DFT-r2SCAN gives SmCdGa in P6̄2m an energy of formation of -0.62 eV per atom.
DFT-PBEsol gives CoPd₄NiSn₂ in Amm2 (at the lattice parameters of AuPd₄NiSn₂) a theoretical band gap of 0.00 eV.